compound; space group; case; theory; remark; result
Rb2Te3; Pnma; substitutional Se on the Te site (Se_Te), site 4c at 0.01 0.25 0.7; r2SCAN+rVV10 with HSE06 band edges; -; "0–0 transition energy for hole capture starting from charge state -2 0.98 eV; dFC (hole capture, initial charge state -2) 0.27 eV; mean phonon energy of the q → q + 1 hole-capture transition with q = -2 9 meV; Huang–Rhys factor (lower bound) for hole capture in the -2 charge state 30.0; classical barrier ΔEb for non-radiative hole capture in the -2 charge state 0.47 eV; luminescence peak if a centre of charge -2 captures a hole radiatively 0.71 eV"
C7H7LiO4; P21/c; H vacancy, site 4e at 0.29 0.58 0.42; r2SCAN+rVV10 with HSE06 band edges; -; "ZPL (e⁻ capture at q = 0) 2.53 eV; lattice relaxation energy for electron capture by the 0 charge state 2.36 eV"
ordered MgTe0.25Se0.5S0.25; P-4m2; Se vacancy (V_Se); r2SCAN+rVV10 with HSE06 band edges; further charges may be stable; "ZPL (e⁻ capture at q = +2) 1.60 eV; lattice relaxation energy for electron capture by the +2 charge state 1.16 eV; avg. phonon energy (e⁻ capture at q = +2) 17 meV; Huang–Rhys factor (lower bound) for electron capture in the +2 charge state 68.9; classical NMP barrier (e⁻ capture, initial charge state +2) 0.04 eV"
SrTiO3 (strontium titanate); P4mm; substitutional N on the O site (N_O), site 1b at 0.5 0.5 0.02; r2SCAN with HSE06 band edges; "further charges may be stable; By its imaginary polar vibration the perfect crystal would distort at 0 K, and these numbers are for the undistorted form"; "ZPL (e⁻ capture at q = 0) 2.04 eV; lattice relaxation energy for electron capture by the 0 charge state 1.07 eV; avg. phonon energy (e⁻ capture at q = 0) 62 meV; Huang–Rhys factor (lower bound) for electron capture in the 0 charge state 17.4; classical NMP barrier (e⁻ capture, initial charge state 0) 0.22 eV; free-to-bound emission peak (radiative electron capture, initial q = 0) 0.96 eV"
KNaNdTaO5; P4/nmm; substitutional N on the O site (N_O), site 2c at 0.25 0.25 0.97; r2SCAN with HSE06 band edges; -; "ZPL (e⁻ capture at q = 0) 3.07 eV; lattice relaxation energy for electron capture by the 0 charge state 1.05 eV; avg. phonon energy (e⁻ capture at q = 0) 65 meV; Huang–Rhys factor (lower bound) for electron capture in the 0 charge state 16.2; classical NMP barrier (e⁻ capture, initial charge state 0) 0.96 eV; free-to-bound emission peak (radiative electron capture, initial q = 0) 2.01 eV"
Zn2GaPN4; I-4; substitutional Eu on the Zn site (Eu_Zn), site 2c at 0 0.5 0.25; r2SCAN with HSE06 band edges; -; "ZPL (e⁻ capture at q = +1) 2.00 eV; lattice relaxation energy for electron capture by the +1 charge state 0.38 eV; avg. phonon energy (e⁻ capture at q = +1) 81 meV; Huang–Rhys factor (lower bound) for electron capture in the +1 charge state 4.7; free-to-bound emission peak (radiative electron capture, initial q = +1) 1.62 eV"
CaAl2O4 (monocalcium aluminate); P2_1/m; Ca vacancy (V_Ca); r2SCAN with HSE06 band edges; -; "ZPL (e⁻ capture at q = -1) 5.04 eV; lattice relaxation energy for electron capture by the -1 charge state 1.27 eV; avg. phonon energy (e⁻ capture at q = -1) 72 meV; Huang–Rhys factor (lower bound) for electron capture in the -1 charge state 17.7; classical NMP barrier (e⁻ capture, initial charge state -1) 2.80 eV; free-to-bound emission peak (radiative electron capture, initial q = -1) 3.77 eV"
Sc2GeTe4; C2/m; Te-on-Ge antisite defect (Te_Ge); r2SCAN+rVV10 with HSE06 band edges; further charges may be stable; "0–0 transition energy for hole capture starting from charge state +1 0.42 eV; dFC (hole capture, initial charge state +1) 0.23 eV; mean phonon energy of the q → q + 1 hole-capture transition with q = +1 18 meV; Huang–Rhys factor (lower bound) for hole capture in the +1 charge state 12.6; classical barrier ΔEb for non-radiative hole capture in the +1 charge state 0.04 eV"
thortveitite-type scandium pyrogermanate; -; substitutional Fe on the Sc site (Fe_Sc); r2SCAN with HSE06 band edges; "further charges may be stable; The perfect crystal gains by a distortion that a defect or a carrier set off in another calculation, so it is probably unstable at 0 K, and these numbers are for the undistorted form"; "0–0 transition energy for hole capture starting from charge state -1 3.97 eV; dFC (hole capture, initial charge state -1) 1.02 eV; mean phonon energy of the q → q + 1 hole-capture transition with q = -1 70 meV; Huang–Rhys factor (lower bound) for hole capture in the -1 charge state 14.5; classical barrier ΔEb for non-radiative hole capture in the -1 charge state 2.14 eV; luminescence peak if a centre of charge -1 captures a hole radiatively 2.95 eV"
Pb3ZrTi2O9; Pmm2; Pb-on-Zr antisite defect (Pb_Zr); r2SCAN with HSE06 band edges; -; "ZPL (e⁻ capture at q = -1) 1.90 eV; lattice relaxation energy for electron capture by the -1 charge state 1.16 eV; avg. phonon energy (e⁻ capture at q = -1) 51 meV; classical NMP barrier (e⁻ capture, initial charge state -1) 0.12 eV; free-to-bound emission peak (radiative electron capture, initial q = -1) 0.74 eV; PL FWHM (300 K, electron capture, initial charge -1) 0.66 eV"
Al2SbAs; I-42d; Ni on Al's site; r2SCAN+rVV10 with HSE06 band edges; -; "ZPL (e⁻ capture at q = 0) 1.19 eV; lattice relaxation energy for electron capture by the 0 charge state 0.14 eV; avg. phonon energy (e⁻ capture at q = 0) 28 meV; Huang–Rhys factor (lower bound) for electron capture in the 0 charge state 5.2; classical NMP barrier (e⁻ capture, initial charge state 0) 1.91 eV; free-to-bound emission peak (radiative electron capture, initial q = 0) 1.04 eV"
Zn4(P2S6)3; C2/m; P vacancy (V_P), site 4i at 0.02 0 0.85; r2SCAN+rVV10 with HSE06 band edges; -; "0–0 transition energy for hole capture starting from charge state 0 1.40 eV; dFC (hole capture, initial charge state 0) 1.39 eV"
C20H4F10O6; P2_1/c; substitutional S on the F site (S_F), site 4e at 0.46 0.09 0.85; r2SCAN+rVV10 with HSE06 band edges; -; "0–0 transition energy for hole capture starting from charge state -1 2.58 eV; dFC (hole capture, initial charge state -1) 0.22 eV; mean phonon energy of the q → q + 1 hole-capture transition with q = -1 131 meV; classical barrier ΔEb for non-radiative hole capture in the -1 charge state 6.28 eV; luminescence peak if a centre of charge -1 captures a hole radiatively 2.36 eV; spectral width of the emission at T = 300 K (h⁺ capture, initial q = -1) 0.40 eV"
ordered Mg0.5Cd0.25Zn0.25S; I-42m; substitutional N on the S site (N_S); r2SCAN with HSE06 band edges; -; "ZPL (e⁻ capture at q = 0) 2.35 eV; lattice relaxation energy for electron capture by the 0 charge state 0.54 eV; avg. phonon energy (e⁻ capture at q = 0) 40 meV; Huang–Rhys factor (lower bound) for electron capture in the 0 charge state 13.5; classical NMP barrier (e⁻ capture, initial charge state 0) 1.53 eV; free-to-bound emission peak (radiative electron capture, initial q = 0) 1.81 eV"
rutile (titanium dioxide); -; substitutional Pd on the Ti site (Pd_Ti); DD-RSH-CAM; further charges may be stable; "ZPL (e⁻ capture at q = 0) 2.04 eV; lattice relaxation energy for electron capture by the 0 charge state 1.09 eV; avg. phonon energy (e⁻ capture at q = 0) 82 meV; Huang–Rhys factor (lower bound) for electron capture in the 0 charge state 13.2; classical NMP barrier (e⁻ capture, initial charge state 0) 0.21 eV; free-to-bound emission peak (radiative electron capture, initial q = 0) 0.95 eV"
alpha-Y2TiO5; -; substitutional Cl on the O site (Cl_O), site 4c at 0.49 0.25 0.11; r2SCAN with HSE06 band edges; further charges may be stable; "0–0 transition energy for hole capture starting from charge state 0 4.30 eV; dFC (hole capture, initial charge state 0) 0.94 eV; mean phonon energy of the q → q + 1 hole-capture transition with q = 0 78 meV; Huang–Rhys factor (lower bound) for hole capture in the 0 charge state 12.1; classical barrier ΔEb for non-radiative hole capture in the 0 charge state 3.01 eV; luminescence peak if a centre of charge 0 captures a hole radiatively 3.36 eV"